Computed values

ZnInON [Pmc21], at 300 K by r²SCAN -> wavenumber below which modes carry 50% of the heat in a polycrystal with 100 nm grains 90 cm-1, wavenumber below which modes carry 90% of the heat in a polycrystal with 100 nm grains 176 cm-1
CaPtIrO6 [#163], absolute temperature 600 K by r²SCAN -> wavenumber below which modes carry 50% of the heat in a polycrystal with 100 nm grains 92 cm-1, wavenumber below which modes carry 90% of the heat in a polycrystal with 100 nm grains 170 cm-1
GaCr5Se8 [#216], absolute temperature 300 K by r²SCAN -> wavenumber below which modes carry 50% of the heat in a polycrystal with 100 nm grains 59 cm-1, wavenumber below which modes carry 90% of the heat in a polycrystal with 100 nm grains 125 cm-1
Na3Ca3GaP4 [#186], absolute temperature 300 K by r²SCAN -> wavenumber below which modes carry 50% of the heat in a polycrystal with 100 nm grains 50 cm-1, wavenumber below which modes carry 90% of the heat in a polycrystal with 100 nm grains 184 cm-1
lanthanum orthoantimonate [#15], absolute temperature 600 K by r²SCAN -> wavenumber below which modes carry 50% of the heat in a polycrystal with 100 nm grains 78 cm-1, wavenumber below which modes carry 90% of the heat in a polycrystal with 100 nm grains 346 cm-1
NaMnF4 [#14], absolute temperature 300 K by r²SCAN+U -> wavenumber below which modes carry 50% of the heat in a polycrystal with 100 nm grains 71 cm-1, wavenumber below which modes carry 90% of the heat in a polycrystal with 100 nm grains 263 cm-1
BiMg2FeO6 [#146], absolute temperature 600 K by r²SCAN+U -> wavenumber below which modes carry 50% of the heat in a polycrystal with 100 nm grains 74 cm-1, wavenumber below which modes carry 90% of the heat in a polycrystal with 100 nm grains 196 cm-1
AlVO4 [P-1], at 600 K by r²SCAN -> wavenumber below which modes carry 50% of the heat in a polycrystal with 100 nm grains 82 cm-1, wavenumber below which modes carry 90% of the heat in a polycrystal with 100 nm grains 302 cm-1
Fe12O13 [#1], absolute temperature 600 K by r²SCAN+U -> wavenumber below which modes carry 50% of the heat in a polycrystal with 100 nm grains 72 cm-1, wavenumber below which modes carry 90% of the heat in a polycrystal with 100 nm grains 183 cm-1
NbNiGa [F-43m], at 600 K by r²SCAN -> wavenumber below which modes carry 50% of the heat in a polycrystal with 100 nm grains 138 cm-1, wavenumber below which modes carry 90% of the heat in a polycrystal with 100 nm grains 214 cm-1
huntite-type yttrium gallium borate [#155], absolute temperature 600 K by r²SCAN -> wavenumber below which modes carry 50% of the heat in a polycrystal with 100 nm grains 114 cm-1, wavenumber below which modes carry 90% of the heat in a polycrystal with 100 nm grains 334 cm-1
Rb2CeSc2S6 [#12], absolute temperature 300 K by r²SCAN+rVV10 -> wavenumber below which modes carry 50% of the heat in a polycrystal with 100 nm grains 60 cm-1, wavenumber below which modes carry 90% of the heat in a polycrystal with 100 nm grains 187 cm-1
alpha-dysprosium(III) sulfide, absolute temperature 300 K by r²SCAN -> wavenumber below which modes carry 50% of the heat in a polycrystal with 100 nm grains 66 cm-1, wavenumber below which modes carry 90% of the heat in a polycrystal with 100 nm grains 131 cm-1
parakeldyshite (Na2ZrSi2O7), absolute temperature 300 K by r²SCAN -> wavenumber below which modes carry 50% of the heat in a polycrystal with 100 nm grains 77 cm-1, wavenumber below which modes carry 90% of the heat in a polycrystal with 100 nm grains 434 cm-1
Sr2ZnBiP [#11], absolute temperature 300 K by r²SCAN+rVV10 -> wavenumber below which modes carry 50% of the heat in a polycrystal with 100 nm grains 42 cm-1, wavenumber below which modes carry 90% of the heat in a polycrystal with 100 nm grains 110 cm-1
CaSn(BO3)2 [R-3], at 600 K by r²SCAN -> wavenumber below which modes carry 50% of the heat in a polycrystal with 100 nm grains 97 cm-1, wavenumber below which modes carry 90% of the heat in a polycrystal with 100 nm grains 228 cm-1